Computed values

r2SCAN meta-GGA predicts that F8Sr2Y in P-1 has an elastic modulus c11 of 131 GPa, an elastic modulus c12 of 50.0 GPa, an elastic modulus c13 of 57.7 GPa, an elastic modulus c22 of 120 GPa, an elastic modulus c23 of 44.8 GPa and an elastic modulus c33 of 63.2 GPa.
r2SCAN meta-GGA gives Au4Cu5Zn in C2/m an elastic modulus c46 of 8.0 GPa.
r2SCAN meta-GGA predicts that Ni8P2Zn in P-1 has an elastic modulus c11 of 281 GPa, an elastic modulus c12 of 168 GPa, an elastic modulus c13 of 156 GPa, an elastic modulus c22 of 254 GPa, an elastic modulus c23 of 161 GPa and an elastic modulus c33 of 322 GPa.
r2SCAN meta-GGA predicts that Y2AuGa2 in C2/m has an elastic modulus c46 of 8.7 GPa.
r2SCAN meta-GGA gives HfZn2Al in P4/mmm an elastic modulus c11 of 208 GPa, an elastic modulus c12 of 70.9 GPa, an elastic modulus c13 of 70.7 GPa, an elastic modulus c33 of 196 GPa, an elastic modulus c44 of 87.8 GPa and an elastic modulus c66 of 96.2 GPa.
r2SCAN meta-GGA predicts that CsLiZrS3 in Cmcm has an elastic modulus c11 of 96.1 GPa, an elastic modulus c12 of 14.6 GPa, an elastic modulus c13 of 18.3 GPa, an elastic modulus c22 of 47.9 GPa, an elastic modulus c23 of 17.9 GPa and an elastic modulus c33 of 118 GPa.
r2SCAN meta-GGA predicts that CCaNi3Zn in P6/mmm has an elastic modulus c11 of 220 GPa, an elastic modulus c12 of 114 GPa, an elastic modulus c13 of 66.1 GPa, an elastic modulus c33 of 299 GPa and an elastic modulus c44 of 55.2 GPa.
r2SCAN+rVV10 gives C14H14N8NiO2 in P2_1/c an elastic modulus c11 of 19.6 GPa, an elastic modulus c12 of 10.1 GPa, an elastic modulus c13 of 10.3 GPa, an elastic modulus c22 of 43.2 GPa, an elastic modulus c23 of 19.7 GPa and an elastic modulus c33 of 22.5 GPa.
r2SCAN+rVV10 predicts that Ag2CaSe4Si in I222 has an elastic modulus c44 of 10.9 GPa, an elastic modulus c55 of 13.1 GPa and an elastic modulus c66 of 12.5 GPa.
r2SCAN meta-GGA predicts that Ba2F2GeS3 in Pnma has an elastic modulus c11 of 84.9 GPa, an elastic modulus c12 of 35.5 GPa, an elastic modulus c13 of 22.1 GPa, an elastic modulus c22 of 87.7 GPa, an elastic modulus c23 of 35.9 GPa and an elastic modulus c33 of 60.9 GPa.
r2SCAN+rVV10 gives Cs2MnS2 in Ibam an elastic modulus c11 of 34.1 GPa, an elastic modulus c12 of 19.5 GPa, an elastic modulus c13 of 16.8 GPa, an elastic modulus c22 of 43.9 GPa, an elastic modulus c23 of 11.1 GPa and an elastic modulus c33 of 58.6 GPa.
r2SCAN meta-GGA predicts that Al2CoRu in P4/mmm has an elastic modulus c11 of 364 GPa, an elastic modulus c12 of 91.7 GPa, an elastic modulus c13 of 104 GPa, an elastic modulus c44 of 143 GPa and an elastic modulus c66 of 118 GPa.
r2SCAN+U gives CeKO12P4 in P2_1 an elastic modulus c11 of 81.6 GPa, an elastic modulus c12 of 15.4 GPa, an elastic modulus c13 of 35.3 GPa, an elastic modulus c22 of 85.4 GPa, an elastic modulus c23 of 27.9 GPa and an elastic modulus c33 of 92.3 GPa.
r2SCAN+U gives B2MnO16S4 in P2_1/c an elastic modulus c44 of 22.8 GPa, an elastic modulus c55 of 46.5 GPa, an elastic modulus c66 of 25.6 GPa, an elastic modulus c15 of 35.3 GPa, an elastic modulus c25 of 19.6 GPa and an elastic modulus c35 of 16.8 GPa.
r2SCAN meta-GGA predicts that ORuZr6 in P-1 has an elastic modulus c45 of -1.8 GPa, an elastic modulus c46 of -0.9 GPa and an elastic modulus c56 of -2.7 GPa.
r2SCAN+rVV10 predicts that Cd3SSe2 in Cc has an elastic modulus c46 of -6.9 GPa.
r2SCAN meta-GGA gives Ir3NiSi2 in P-4m2 an elastic modulus c11 of 343 GPa, an elastic modulus c12 of 240 GPa, an elastic modulus c13 of 159 GPa, an elastic modulus c33 of 436 GPa, an elastic modulus c44 of 54.3 GPa and an elastic modulus c66 of 148 GPa.
r2SCAN meta-GGA gives Al3CuGe2Ti3 in P-62m an elastic modulus c11 of 222 GPa, an elastic modulus c12 of 100 GPa, an elastic modulus c13 of 85.6 GPa, an elastic modulus c33 of 199 GPa and an elastic modulus c44 of 92.1 GPa.
r2SCAN meta-GGA gives GeLa2Pd4Si3 in P-4m2 an elastic modulus c11 of 195 GPa, an elastic modulus c12 of 64.4 GPa, an elastic modulus c13 of 110 GPa, an elastic modulus c33 of 171 GPa, an elastic modulus c44 of 63.5 GPa and an elastic modulus c66 of 32.7 GPa.
r2SCAN meta-GGA predicts that InN4PZn2 in Pmn2_1 has an elastic modulus c11 of 313 GPa, an elastic modulus c12 of 135 GPa, an elastic modulus c13 of 108 GPa, an elastic modulus c22 of 287 GPa, an elastic modulus c23 of 92.2 GPa and an elastic modulus c33 of 355 GPa.
r2SCAN meta-GGA predicts that CuPd2Zn9 in P-1 has an elastic modulus c11 of 172 GPa, an elastic modulus c12 of 82.3 GPa, an elastic modulus c13 of 85.5 GPa, an elastic modulus c22 of 153 GPa, an elastic modulus c23 of 110 GPa and an elastic modulus c33 of 159 GPa.
r2SCAN meta-GGA gives mercury tetrathiocyanatocobaltate in I-4 an elastic modulus c11 of 28.2 GPa, an elastic modulus c12 of 6.4 GPa, an elastic modulus c13 of 6.9 GPa, an elastic modulus c33 of 6.4 GPa, an elastic modulus c44 of 4.7 GPa and an elastic modulus c66 of 2.7 GPa.
r2SCAN meta-GGA predicts that AlLaPd6 in P4/mmm has an elastic modulus c11 of 170 GPa, an elastic modulus c12 of 120 GPa, an elastic modulus c13 of 121 GPa, an elastic modulus c33 of 184 GPa, an elastic modulus c44 of 54.6 GPa and an elastic modulus c66 of 46.9 GPa.
r2SCAN meta-GGA gives Al2CaLa2Ni4 in C2/m an elastic modulus c46 of 5.8 GPa.